| compound | symmetry | lab value | theory | remark | result |
|---|---|---|---|---|---|
| SrCuScSe3 | #63 | - | HSE06 hybrid DFT | - | ε_inf 7.05; refr. index 2.66; birefringence δ 0.231; sub-gap reflectivity R 0.205; electronic polarizability αe 21.8 Å³ per formula unit |
| CsGdHgSe3 | #63 | - | HSE06 hybrid DFT | - | ε_inf 5.47; refr. index 2.34; birefringence δ 0.404; sub-gap reflectivity R 0.161; electronic polarizability αe 26.8 Å³ per formula unit |
| AgSbSO2F6 | P21/c | - | r2SCAN meta-GGA | - | ε_inf 2.38; ionic dielectric constant 2.78; refr. index 1.54; birefringence δ 0.076; sub-gap reflectivity R 0.045; electronic polarizability αe 12.6 Å³ per formula unit |
| Sr2InTaO6 | #87 | - | r2SCAN meta-GGA | has imaginary modes | ε_inf 4.11; refr. index 2.03; birefringence δ 0.022; sub-gap reflectivity R 0.115; electronic polarizability αe 16.3 Å³ per formula unit; highest polar longitudinal optical phonon frequency 752 1/cm |
| HgCN2 | #14 | - | HSE06 hybrid DFT | - | ε_inf 4.24; refr. index 2.06; birefringence δ 0.676; sub-gap reflectivity R 0.120; electronic polarizability αe 7.44 Å³ per formula unit |
| BaSi6N8 | Imm2 | - | HSE06 hybrid DFT | - | ε_inf 4.31; refr. index 2.08; birefringence δ 0.047; sub-gap reflectivity R 0.122; electronic polarizability αe 22.5 Å³ per formula unit |
| Pb2HgO2Cl2 | #12 | - | HSEsol | - | ε_inf 4.69; lowest zone-centre optical mode frequency 52 1/cm; highest zone-centre vibrational frequency including the LO shift 617 1/cm |
| Ba4CaTe5 | #166 | - | r2SCAN and r2SCAN+rVV10 | - | ε_inf 5.53; ionic dielectric constant 5.78; refr. index 2.35; birefringence δ 0.009; sub-gap reflectivity R 0.163; electronic polarizability αe 58.6 Å³ per formula unit |
| CoAl3O6 | #146 | - | HSE06 hybrid DFT | - | ε_inf 3.83; refr. index 1.96; birefringence δ 0.009; sub-gap reflectivity R 0.105; electronic polarizability αe 9.87 Å³ per formula unit |
| Sm3WO6(BO3) | #173 | - | HSE06 hybrid DFT | - | ε_inf 3.93; refr. index 1.98; birefringence δ 0.020; sub-gap reflectivity R 0.108; electronic polarizability αe 20.6 Å³ per formula unit |
| Zn2CoTa2O8 | #15 | - | HSE06 hybrid DFT | - | ε_inf 4.25; refr. index 2.06; birefringence δ 0.068; sub-gap reflectivity R 0.120; electronic polarizability αe 18.1 Å³ per formula unit |
| MgNiF6 | #148 | - | HSE06 hybrid DFT | - | ε_inf 2.71; refr. index 1.65; birefringence δ 0.020; sub-gap reflectivity R 0.060; electronic polarizability αe 7.59 Å³ per formula unit |
| Sr2Ti7O16 | #148 | - | HSE06 hybrid DFT | - | ε_inf 5.53; refr. index 2.35; birefringence δ 0.078; sub-gap reflectivity R 0.163; electronic polarizability αe 38.5 Å³ per formula unit |
| orthorhombic WO3 | #60 | WO3 (P21/c): electronic permittivity 5 (300 K), refractive index 2.5 (single crystal, 298 K, mean of principal indices, modified Chaulnes method), size of the birefringence 0.42 (single crystal, 298 K, maximum birefringence, modified Chaulnes method) | HSE06 hybrid DFT | - | ε_inf 4.86; refr. index 2.21; birefringence δ 0.256; sub-gap reflectivity R 0.141; electronic polarizability αe 7.26 Å³ per formula unit |
| Ba2Sc2O5 | #46 | - | HSE06 hybrid DFT | - | ε_inf 3.73; refr. index 1.93; birefringence δ 0.010; sub-gap reflectivity R 0.101; electronic polarizability αe 16.7 Å³ per formula unit |
| Bi4V2O11 | #8 | Bi2VO5.5 (alloy): refractive index 2.42 (visible range, exact wavelength not stated; sol-gel film annealed at 650 C, spectroscopic ellipsometry) | r2SCAN meta-GGA | - | ε_inf 5.53; ionic dielectric constant 29.2; refr. index 2.35; birefringence δ 0.068; sub-gap reflectivity R 0.163; electronic polarizability αe 34.8 Å³ per formula unit |
| Ba2AgWO6 | #12 | - | HSE06 hybrid DFT | - | ε_inf 5.95; refr. index 2.44; birefringence δ 0.579; sub-gap reflectivity R 0.175; electronic polarizability αe 21.7 Å³ per formula unit |
| Pb2MgWO6 | Pnma | - | HSE06 hybrid DFT | - | ε_inf 5.12; refr. index 2.26; birefringence δ 0.085; sub-gap reflectivity R 0.150; electronic polarizability αe 18.0 Å³ per formula unit |
| Na3B7O12 | #2 | - | r2SCAN meta-GGA | - | ε_inf 2.32; ionic dielectric constant 2.72; refr. index 1.52; birefringence δ 0.037; sub-gap reflectivity R 0.043; electronic polarizability αe 17.0 Å³ per formula unit |
| MgCN2 | #194 | - | r2SCAN meta-GGA | - | ε_inf 3.21; ionic dielectric constant 4.85; refr. index 1.79; birefringence δ 0.506; sub-gap reflectivity R 0.080; electronic polarizability αe 4.40 Å³ per formula unit |
| Ba3CaRu2O9 | #164 | - | HSE06 hybrid DFT | - | ε_inf 5.45; refr. index 2.34; birefringence δ 0.065; sub-gap reflectivity R 0.160; electronic polarizability αe 29.9 Å³ per formula unit |
| FeTiO3 | #9 | FeTiO3 (ilmenite, R-3): refractive index 2.7 (at 589 nm, in the basal plane) | r2SCAN+U and HSE06 | - | ε_inf 5.59; ionic dielectric constant 19.4; refr. index 2.36; birefringence δ 0.194; sub-gap reflectivity R 0.164; electronic polarizability αe 7.60 Å³ per formula unit |
| Mg3NiO4 | #221 | - | PBEsol+U | - | ε_inf 3.93; ionic dielectric constant 6.72; refr. index 1.98; birefringence δ 0.000; sub-gap reflectivity R 0.108; electronic polarizability αe 8.74 Å³ per formula unit |
| SrLaFeO4 | #107 | - | HSE06 hybrid DFT | - | ε_inf 4.58; refr. index 2.14; birefringence δ 0.004; sub-gap reflectivity R 0.132; electronic polarizability αe 12.4 Å³ per formula unit |